Calculated properties

With r2SCAN+U, we obtain for the O 1s core level of orthorhombic GdTiO$_3$ a binding energy from the valence band top of 530.38 eV.
Calculations on the Ca 2p core level of BaCaSn in Pnma, #62 (reference: calcium, in space group 225) with DFT-r2SCAN yield a binding energy from the valence band top of 345.72 eV, a binding energy shift of -0.48 eV, an initial state part of the shift of -0.91 eV and a screening part of the shift of 0.43 eV.
With DFT-r2SCAN, we obtain for the Ir 4f core level of skutterudite IrP3 in Im-3 (reference: iridium, in space group 225) a binding energy from the valence band top of 62.08 eV, a binding energy shift of 1.28 eV, an initial state part of the shift of 0.44 eV and a screening part of the shift of 0.84 eV.
Calculations on the Sr 3d5/2 core level of SrY2O4 in Pnma with DFT-HSE06 yield a binding energy from the valence band top of 129.61 eV.
Calculations on the In 3d core level of Ag$_2$In$_2$SeS$_3$ in C2, #5 (reference: indium, in space group 139) with DFT-r2SCAN yield a binding energy from the valence band top of 444.32 eV, a binding energy shift of 0.42 eV, an initial state part of the shift of -0.43 eV and a screening part of the shift of 0.85 eV.
With DFT-r2SCAN, we obtain for the O 1s core level of Cs4SnO4 in P21/c (reference: IrO2, in space group 136) a binding energy from the valence band top of 527.41 eV, a binding energy shift of -2.59 eV, an initial state part of the shift of -4.00 eV and a screening part of the shift of 1.40 eV.
Calculations on the Ta 4f core level of gadolinium orthotantalate in P2/c, #13 (reference: tantalum, in space group 229) with DFT-r2SCAN yield a binding energy from the valence band top of 23.34 eV, a binding energy shift of 1.74 eV, an initial state part of the shift of -0.16 eV and a screening part of the shift of 1.90 eV.
Calculations on the Si 2p core level of thortveitite (Sc2Si2O7) in C2/m (reference: silicon, in space group 227) with DFT-r2SCAN yield a binding energy from the valence band top of 99.29 eV, a binding energy shift of 0.50 eV, an initial state part of the shift of -1.67 eV and a screening part of the shift of 2.16 eV.
With DFT-r2SCAN, we obtain for the O 1s core level of Ba$_3$W$_2$O$_9$ in R$\bar{3}$c, #167 (reference: IrO2, in space group 136) a binding energy from the valence band top of 528.07 eV, a binding energy shift of -1.93 eV, an initial state part of the shift of -3.33 eV and a screening part of the shift of 1.40 eV.